First-principles data

r2SCAN with HSE06 band edges run on C40 molybdenum disilicide, As_Si center (remark: further charges may be stable) finished: charge-state transition level (1+/0) referenced to the VBM = 0.54 eV, charge-state transition level (1+/0) under the CBM = 0.00 eV
HSE06 run on α-quartz SiO2 (space group P3221), F on O's site finished: charge-state transition level (1+/1-) referenced to the VBM = 5.18 eV, charge-state transition level (1+/1-) under the CBM = 2.60 eV
HSE06 run on a-Al42.86O42.86N14.29, Ge_Al center, avg. over sites (remark: this method failed its lab check in oxides; a learned potential made the glass) finished: charge-state transition level (1+/0) referenced to the VBM = 3.53 eV, charge-state transition level (1+/0) under the CBM = 1.04 eV, charge-state transition level (0/1-) referenced to the VBM = 2.49 eV, charge-state transition level (0/1-) under the CBM = 2.08 eV, charge-state transition level (1+/1-) referenced to the VBM = 3.01 eV, charge-state transition level (1+/1-) under the CBM = 1.56 eV
r2SCAN+rVV10 with HSE06 band edges run on tetragonal MgHgCd2S4 (space group I-42m), V_Cd center finished: charge-state transition level (3+/2+) referenced to the VBM = 0.05 eV, charge-state transition level (3+/2+) under the CBM = 2.16 eV, charge-state transition level (2+/0) referenced to the VBM = 0.78 eV, charge-state transition level (2+/0) under the CBM = 1.43 eV, charge-state transition level (1-/2-) referenced to the VBM = 1.16 eV, charge-state transition level (1-/2-) under the CBM = 1.06 eV
r2SCAN+rVV10 with HSE06 band edges run on Bi2Se2S (space group R3m), interstitial Se (remark: further charges may be stable) finished: charge-state transition level (4+/2+) referenced to the VBM = 0.31 eV, charge-state transition level (4+/2+) under the CBM = 0.80 eV, charge-state transition level (0/2-) referenced to the VBM = 1.02 eV, charge-state transition level (0/2-) under the CBM = 0.09 eV
r2SCAN with HSE06 band edges run on Ca5Si2N6 (space group C2/m), Si on N's site, site 4i at 0.39 0 0.58 finished: charge-state transition level (0/1-) referenced to the VBM = 1.68 eV, charge-state transition level (0/1-) under the CBM = 2.04 eV
PBE0 run on cubic indium(III) oxide, nearest-neighbor Ga_In–Ga_In pair finished: charge-state transition level (1+/0) referenced to the VBM = 0.95 eV
HSE06 run on 2H-aluminum nitride, nearest-neighbor Ge_Al–H_i pair finished: charge-state transition level (2+/0) referenced to the VBM = 2.70 eV, charge-state transition level (2+/0) under the CBM = 2.90 eV, charge-state transition level (0/2-) referenced to the VBM = 5.11 eV, charge-state transition level (0/2-) under the CBM = 0.49 eV